Calculated properties

orthorhombic VMo3B4 (Cmc2_1), ordered, space group Cmc21, 50% unlike pairs by DFT (LDA) -> theoretical band gap Eg 0.0 eV
cubic FeGa (Pm-3m), double counting: fixed, bands: r2scan, kelvin: 600 by r2SCAN+DMFT at 600 K with a fixed double counting -> magnetic-ion contribution to the states at the poorer edge of the DMFT gap (0 if there is no gap or a wide band sets it) 0.00 %
AlMgBON glass (29.2 at.% Al, 9.9 at.% Mg, 3.9 at.% B, 51.9 at.% O and 5.1 at.% N) by r2SCAN+rVV10 (remark: a learned potential made the glass; this method failed its lab check; its conductivities tend to be low) -> κAF at 600 K 1.67 W/m-K
cubic TiFeCo4 (F-43m) by DFT-r2SCAN -> volume dependence of the magnetic moment, ∂ln m/∂ln V 0.78, bulk modulus 187 GPa
cubic Hf6PtAu (Pm-3) by DFT-r2SCAN -> real part of the dielectric constant at a wavelength of 633 nm -7.1, imaginary part of the dielectric constant at a wavelength of 633 nm 37
trigonal Sc3Ag2Zn (P-3m1) by DFT-r2SCAN -> Zn-site Vzz -0.04 ×10²¹ V/m²
tetragonal Y2RuIr3Si4 (P-4m2), 193Ir Mössbauer spectroscopy by DFT-r2SCAN -> average Mössbauer isomer shift (IS) referenced to iridium metal 1.04 mm/s
orthorhombic Sr3Zn9Al2 (Immm) by DFT-r2SCAN -> stiffness matrix element C44 34.2 GPa, stiffness matrix element C55 35.7 GPa, stiffness matrix element C66 38.5 GPa
tetragonal KLiZnTe2 (I-4m2) by N12-SX -> theoretical band gap Eg 2.4 eV
Ca5Au2Sb (I4/mcm) by DFT-r2SCAN -> B0 39 GPa
monoclinic Li2Tl3NpS6 (C2/m) by r2SCAN shifted to the HSE06 gap -> na(589 nm) 3.42, nb(589 nm) 3.51, n(589 nm, E ⊥ ab) 4.11
cubic Mn3Pd20P6 (Fm-3m) by DFT-r2SCAN -> shear modulus μ 41 GPa, Young's modulus 113 GPa